## CdS in No. 186, Cd monovacancy (VCd), site 2b at 1/3 2/3 0.83
r2SCAN+rVV10 with HSE06 band edges results
remark: further charges may be stable
number of unpaired spins in charge state +2: 0.00
number of unpaired spins in charge state -1: 1
number of unpaired spins in charge state -2: 0.00

## HfNb2AlC2 in P63/mmc
r2SCAN meta-GGA results
carbon 2p band centre (filled states only, Fermi level at zero): -4.03 eV

## MoPd5Au2 in No. 139
r2SCAN meta-GGA results
ρλ figure of merit along the worst transport axis: 23.9 ×10⁻¹⁶ Ω m²

## Ba2Pt3AgSb4 in No. 115
r2SCAN+rVV10 results
DOS at the Fermi level (SOC included): 0.45 per eV per atom

## InB4PSb4 in No. 82
PET-MAD-S 1.6 (machine-learned potential) results
remark: without LO-TO splitting
highest phonon wavenumber at q = 0 (without LO–TO splitting): 620 1/cm

## TiSn9O20 in No. 12, Al dopant on a Ti site (AlTi)
r2SCAN with HSE06 band edges results
remark: further charges may be stable
300 K emission peak width (FWHM) for capture of a CBM electron by the 0 charge state: 0.65 eV

## ordered Mg0.125Zn0.875O in No. 8, Cl dopant on an O site (ClO), site 2a at 0.28 0 0.67, in the growth that favours it most
r2SCAN with HSE06 band edges results
remark: further charges may be stable
formation energy at the VBM for charge state +1: -1.73 eV

## Na4PbO4 in P-1, N on O's site, site 2i at 0.34 0.35 0.97, in the growth that favours it most
r2SCAN with HSE06 band edges results
defect formation energy with E_F halfway between the VBM and CBM: 3.15 eV

## TiNiAuAl in No. 216
r2SCAN meta-GGA results
bulk modulus B: 165 GPa

## SrCu7O12 in No. 204, (110) surface
r2SCAN meta-GGA results
surface energy: 1.04 J m⁻²

## BaCrO4 in No. 14
r2SCAN meta-GGA results
shortest Cr–O distance: 1.63 Å
shortest Ba–O distance: 2.73 Å

## crystalline Ti3Pt gate on a-ZrO2, interfacial oxygen 4.5 nm⁻²
r2SCAN with HSE06 band edges results
remark: a learned potential made the glass; doubtful
p-type barrier height: 4.263 eV

## RuRhPt2 in No. 99
r2SCAN meta-GGA results
ρλ figure of merit along the worst transport axis: 10.2 ×10⁻¹⁶ Ω m²

## Ba2Ca(BO3)2 in No. 12, Ca-on-Ba antisite defect (CaBa), in the growth that favours it most
r2SCAN with HSE06 band edges results
formation energy at the VBM for charge state +1: -0.28 eV
formation energy at the VBM for charge state 0: 0.67 eV
formation energy at the VBM for charge state -1: 6.44 eV
formation energy at the VBM for charge state -2: 11.43 eV

## IrHCl4 in No. 15
r2SCAN+rVV10 results
average QTAIM atomic volume of Ir: 14.9 Å³
average QTAIM atomic volume of H: 2.7 Å³
average QTAIM atomic volume of Cl: 26.2 Å³

## Hf2NiZnN in No. 129
r2SCAN meta-GGA results
plasma energy: 4.73 eV
rms Fermi velocity ⟨v_F²⟩^(1/2): 5.94 ×10⁵ m/s
product of resistivity and mean free path: 14.0 ×10⁻¹⁶ Ω m²
min. plasma freq.: 1.41 eV
max. plasma freq.: 5.71 eV
product of bulk resistivity and mean free path (ρ_0λ) along the optimal axis: 9.67 ×10⁻¹⁶ Ω m²

## C4H24B2MgN4 in No. 18
r2SCAN+rVV10 results
volume: 7.5 A^3/atom

## La3Au3SbP2H3 in R3
r2SCAN0 results
computed lowest direct bandgap: 1.685 eV

## Ag3In2(AsO4)3 in No. 15
r2SCAN meta-GGA results
electron occupation of the 4s subshell per arsenic atom: 0.6
As 4s-band center vs. VBM (occupied states): -9.91 eV
electron occupation of the 4p subshell per arsenic atom: 1.2
As 4p-band center vs. VBM (occupied states): -6.17 eV
electron occupation of the 2p subshell per oxygen atom: 5.0
O 2p-band center vs. VBM (occupied states): -4.04 eV

## C11H10N4O3S2 in P-1
r2SCAN+rVV10 results
computed bandgap: 2.68 eV

## TaNbCo5Ni in No. 123
r2SCAN meta-GGA results
N(E) within ~0.2 eV of E_F: 0.825 states/eV per atom

## Cs2SrP2O7 in C2/c
r2SCAN meta-GGA results
Bader partial charge averaged over Cs sites: 0.88 e
Bader partial charge averaged over Sr sites: 1.71 e
Bader partial charge averaged over P sites: 3.85 e
Bader partial charge averaged over O sites: -1.60 e

## CrSbO4 in No. 65
r2SCAN+U results
rigidity modulus: 119 GPa
elastic modulus (E): 303 GPa
Poisson's ratio: 0.27
mass density: 6.09 g cm⁻³
hydrostatic bulk modulus: 218 GPa
elastic anisotropy index Aᵁ: 1.5

## ordered Mg0.75Zn0.25O in No. 187, +2% uniaxial strain along [11-20]
WC results
computed lowest direct bandgap: 2.600 eV